crystal, symmetry, functional, remark, result
CsAuS2, "P4/mbm, no. 127", r²SCAN, -, unit cell volume (Z = 2) 236.6 Å³; volume per atom 29.57 Å³
FeCoPt2B4, "Pm, no. 6", LDA, -, unit cell volume 72.57 Å³; number of formula units Z 1
SrMgAl3, I-4m2, HSE06, -, unit cell volume 235.6 Å³; number of atoms in the cell 10; volume per atom 23.56 Å³
C2N2, "Pa-3, no. 205", r²SCAN+rVV10, -, unit cell volume 267.4 Å³; number of formula units Z 4
PtAl5, "Cmmm, no. 65", r²SCAN, -, unit cell volume 183.1 Å³; number of formula units Z 2
Ba3NiTa2O9, P-3m1, PBEsol, -, unit cell volume (15 atoms) 199.2 Å³; volume per atom 13.28 Å³
Fe2B2O5, P-1, PBE, -, unit cell volume 178.6 Å³; number of formula units Z 2
SrCrF6, "R-3, no. 148", r²SCAN, -, unit cell volume (hexagonal axes) 359.1 Å³; number of formula units Z 3
sphalerite (ZnS), -, r²SCAN, -, unit cell volume 156.6 Å³; number of atoms in the cell 8; volume per atom 19.58 Å³
BeZn3S4, "Fmm2, no. 42", PBEsol, doubtful: it relaxed to a cell whose proportions differ from the given one's by over 8%, unit cell volume 570.5 Å³; number of formula units Z 4
ordered Zr3.5Ti0.5CN, "Imm2, no. 44", PET-MAD-S 1.6 (machine-learned potential), -, unit cell volume (24 atoms) 386.1 Å³
zinc-blende AlP, F-43m, PET-OMat-S+D3(BJ) (machine-learned potential), -, unit cell volume 162.1 Å³; number of atoms in the cell 8